Calculated properties

According to MACE-MPA-0 (machine-learned potential), trigonal GaBN2 in No. 156 has a compression modulus of 197 GPa.
At the DFT-PBEsol level, monoclinic InCrAu2O4 in No. 12 (remark: not the ground state) shows a compression modulus of 156 GPa.
According to DFT-r2SCAN, tetragonal AlCu3Sr2Ge4 in No. 115 has a compression modulus of 78 GPa.
According to DFT-r2SCAN, tetragonal Ta8N in No. 136 has a compression modulus of 226 GPa.
At the DFT-r2SCAN level, triclinic Ba2B2O5 in No. 2 shows a compression modulus of 51 GPa.
According to DFT-PBEsol, AgZn2Al in I-4m2 has a compression modulus of 95 GPa.
According to DFT-r2SCAN, cubic SnW3 in No. 223 has a compression modulus of 261 GPa.
At the DFT-r2SCAN level, tetragonal GaCuZnBeS4 in No. 82 shows a compression modulus of 88 GPa.
According to DFT-PBEsol, Ta2Mo2CN in Pm has a compression modulus of 282 GPa.
According to DFT-r2SCAN, K2TiSi3O9 in P63/m has a compression modulus of 80 GPa.
At the r2SCAN+U level, orthorhombic CrCaSrF7 in No. 62 shows a compression modulus of 69 GPa.
At the DFT-r2SCAN level, monoclinic Y8C5 in No. 12 shows a compression modulus of 78 GPa.